Computed values

SnMnCuS4 (space group Imma) was studied in r²SCAN, where its phonon entropy at 50 K equals 18.9 J/(mol K), its phonon entropy at 100 K equals 63.7 J/(mol K), its phonon entropy at 200 K equals 147.7 J/(mol K), its phonon entropy at 298 K equals 209.3 J/(mol K), its phonon entropy at 600 K equals 325.5 J/(mol K) and its phonon entropy at 1000 K equals 413.0 J/(mol K).
ZrPbO3 (space group P2_1/c) was studied in r²SCAN, where its phonon entropy at 50 K equals 16.0 J/(mol K), its phonon entropy at 100 K equals 42.5 J/(mol K), its phonon entropy at 200 K equals 90.5 J/(mol K), its phonon entropy at 298 K equals 128.5 J/(mol K), its phonon entropy at 600 K equals 207.0 J/(mol K) and its phonon entropy at 1000 K equals 268.5 J/(mol K).
Gd2Si2O7 (space group C2/m) was studied in r²SCAN, where its phonon entropy at 50 K equals 16 J/(mol K), its phonon entropy at 100 K equals 55 J/(mol K), its phonon entropy at 200 K equals 134 J/(mol K), its phonon entropy at 298 K equals 202 J/(mol K), its phonon entropy at 600 K equals 356 J/(mol K) and its phonon entropy at 1000 K equals 486 J/(mol K).
Y3Lu5O12 (space group I2_12_12_1) was studied in r²SCAN, where its phonon entropy at 50 K equals 28 J/(mol K), its phonon entropy at 100 K equals 106 J/(mol K), its phonon entropy at 200 K equals 278 J/(mol K), its phonon entropy at 298 K equals 424 J/(mol K), its phonon entropy at 600 K equals 734 J/(mol K) and its phonon entropy at 1000 K equals 980 J/(mol K).
Sn2CaSrO6 (space group Pmn2_1) was studied in r²SCAN, where its phonon entropy at 50 K equals 11 J/(mol K), its phonon entropy at 100 K equals 50 J/(mol K), its phonon entropy at 200 K equals 136 J/(mol K), its phonon entropy at 298 K equals 209 J/(mol K), its phonon entropy at 600 K equals 363 J/(mol K) and its phonon entropy at 1000 K equals 485 J/(mol K).
NbY3O7 (space group C222_1) was studied in r²SCAN, where its phonon entropy at 50 K equals 14 J/(mol K), its phonon entropy at 100 K equals 54 J/(mol K), its phonon entropy at 200 K equals 146 J/(mol K), its phonon entropy at 298 K equals 224 J/(mol K), its phonon entropy at 600 K equals 393 J/(mol K) and its phonon entropy at 1000 K equals 527 J/(mol K).
Ca2V3O8 (space group P63) was studied in r²SCAN+U, where its phonon entropy at 50 K equals 12 J/(mol K), its phonon entropy at 100 K equals 51 J/(mol K), its phonon entropy at 200 K equals 147 J/(mol K), its phonon entropy at 298 K equals 235 J/(mol K), its phonon entropy at 600 K equals 429 J/(mol K) and its phonon entropy at 1000 K equals 588 J/(mol K).
Ta5Ge3 (space group I4/mcm) was studied in r²SCAN, where its phonon entropy at 50 K equals 25.6 J/(mol K), its phonon entropy at 100 K equals 92.0 J/(mol K), its phonon entropy at 200 K equals 200.8 J/(mol K), its phonon entropy at 298 K equals 273.6 J/(mol K), its phonon entropy at 600 K equals 408.8 J/(mol K) and its phonon entropy at 1000 K equals 510.4 J/(mol K).
Within r²SCAN, LiBaBO3 (space group P21/c) is found to have a phonon entropy at 50 K of 9.6 J/(mol K), a phonon entropy at 100 K of 33.6 J/(mol K), a phonon entropy at 200 K of 79.2 J/(mol K), a phonon entropy at 298 K of 117.0 J/(mol K), a phonon entropy at 600 K of 199.2 J/(mol K) and a phonon entropy at 1000 K of 268.8 J/(mol K).
Within r²SCAN, RbZnH2Se2O6Cl (space group P2/c) is found to have a phonon entropy at 50 K of 43 J/(mol K), a phonon entropy at 100 K of 113 J/(mol K), a phonon entropy at 200 K of 225 J/(mol K), a phonon entropy at 298 K of 309 J/(mol K), a phonon entropy at 600 K of 489 J/(mol K) and a phonon entropy at 1000 K of 637 J/(mol K).
Pb4AgO4Cl (space group P4/n) was studied in r²SCAN+rVV10, where its phonon entropy at 50 K equals 70 J/(mol K), its phonon entropy at 100 K equals 155 J/(mol K), its phonon entropy at 200 K equals 278 J/(mol K), its phonon entropy at 298 K equals 363 J/(mol K), its phonon entropy at 600 K equals 527 J/(mol K) and its phonon entropy at 1000 K equals 652 J/(mol K).
Within r²SCAN, HoNaP2O7 (space group P2_1/c) is found to have a phonon entropy at 50 K of 18 J/(mol K), a phonon entropy at 100 K of 60 J/(mol K), a phonon entropy at 200 K of 141 J/(mol K), a phonon entropy at 298 K of 208 J/(mol K), a phonon entropy at 600 K of 356 J/(mol K) and a phonon entropy at 1000 K of 484 J/(mol K).
Within r²SCAN, SrPbCdO2Br2 (space group Cm) is found to have a phonon entropy at 50 K of 48.3 J/(mol K), a phonon entropy at 100 K of 114.8 J/(mol K), a phonon entropy at 200 K of 205.8 J/(mol K), a phonon entropy at 298 K of 267.4 J/(mol K), a phonon entropy at 600 K of 383.6 J/(mol K) and a phonon entropy at 1000 K of 471.1 J/(mol K).
Ba6Te3SeS2 (space group C2/m) was studied in r²SCAN+rVV10, where its phonon entropy at 50 K equals 97 J/(mol K), its phonon entropy at 100 K equals 244 J/(mol K), its phonon entropy at 200 K equals 431 J/(mol K), its phonon entropy at 298 K equals 547 J/(mol K), its phonon entropy at 600 K equals 754 J/(mol K) and its phonon entropy at 1000 K equals 906 J/(mol K).
Within r²SCAN+U, Fe2VP3O12 (space group C2/c) is found to have a phonon entropy at 50 K of 16 J/(mol K), a phonon entropy at 100 K of 65 J/(mol K), a phonon entropy at 200 K of 182 J/(mol K), a phonon entropy at 298 K of 284 J/(mol K), a phonon entropy at 600 K of 526 J/(mol K) and a phonon entropy at 1000 K of 734 J/(mol K).
Within r²SCAN, D03 Fe3Si is found to have a phonon entropy at 50 K of 5.2 J/(mol K), a phonon entropy at 100 K of 23.6 J/(mol K), a phonon entropy at 200 K of 66.8 J/(mol K), a phonon entropy at 298 K of 100.4 J/(mol K), a phonon entropy at 600 K of 166.0 J/(mol K) and a phonon entropy at 1000 K of 216.0 J/(mol K). In the lab, it shows a standard entropy of 24.8 cal/(mol K) (298 K).
Bi2NiO6 (space group Pnnm) was studied in r²SCAN+U, where its phonon entropy at 50 K equals 13.5 J/(mol K), its phonon entropy at 100 K equals 47.7 J/(mol K), its phonon entropy at 200 K equals 122.4 J/(mol K), its phonon entropy at 298 K equals 186.3 J/(mol K), its phonon entropy at 600 K equals 324.9 J/(mol K) and its phonon entropy at 1000 K equals 434.7 J/(mol K).
Within r²SCAN, In7Pt3 (space group Im-3m) is found to have a phonon entropy at 50 K of 72 J/(mol K), a phonon entropy at 100 K of 188 J/(mol K), a phonon entropy at 200 K of 342 J/(mol K), a phonon entropy at 298 K of 438 J/(mol K), a phonon entropy at 600 K of 610 J/(mol K) and a phonon entropy at 1000 K of 737 J/(mol K).
CrLuO3 (space group Pnma) was studied in r²SCAN+U, where its phonon entropy at 50 K equals 6.0 J/(mol K), its phonon entropy at 100 K equals 22.0 J/(mol K), its phonon entropy at 200 K equals 58.5 J/(mol K), its phonon entropy at 298 K equals 92.0 J/(mol K), its phonon entropy at 600 K equals 166.5 J/(mol K) and its phonon entropy at 1000 K equals 227.0 J/(mol K).
Within r²SCAN+rVV10, ThCu2Ba2Se5 (space group C2/m) is found to have a phonon entropy at 50 K of 64 J/(mol K), a phonon entropy at 100 K of 171 J/(mol K), a phonon entropy at 200 K of 322 J/(mol K), a phonon entropy at 298 K of 416 J/(mol K), a phonon entropy at 600 K of 588 J/(mol K) and a phonon entropy at 1000 K of 715 J/(mol K).
Within r²SCAN+rVV10, C4H4BrN2NaO3 (space group C2/c) is found to have a phonon entropy at 50 K of 28 J/(mol K), a phonon entropy at 100 K of 78 J/(mol K), a phonon entropy at 200 K of 159 J/(mol K), a phonon entropy at 298 K of 222 J/(mol K), a phonon entropy at 600 K of 375 J/(mol K) and a phonon entropy at 1000 K of 522 J/(mol K).
Within r²SCAN, HgNa2O2 (space group I4/mmm) is found to have a phonon entropy at 50 K of 16.5 J/(mol K), a phonon entropy at 100 K of 47.0 J/(mol K), a phonon entropy at 200 K of 102.0 J/(mol K), a phonon entropy at 298 K of 142.5 J/(mol K), a phonon entropy at 600 K of 223.0 J/(mol K) and a phonon entropy at 1000 K of 285.0 J/(mol K).
GaNaGe2O6 pyroxene was studied in r²SCAN, where its phonon entropy at 50 K equals 10 J/(mol K), its phonon entropy at 100 K equals 43 J/(mol K), its phonon entropy at 200 K equals 121 J/(mol K), its phonon entropy at 298 K equals 187 J/(mol K), its phonon entropy at 600 K equals 332 J/(mol K) and its phonon entropy at 1000 K equals 452 J/(mol K).
Ba2GeN2 (space group Cmce) was studied in r²SCAN, where its phonon entropy at 50 K equals 25.5 J/(mol K), its phonon entropy at 100 K equals 66.5 J/(mol K), its phonon entropy at 200 K equals 127.5 J/(mol K), its phonon entropy at 298 K equals 169.5 J/(mol K), its phonon entropy at 600 K equals 251.0 J/(mol K) and its phonon entropy at 1000 K equals 313.5 J/(mol K).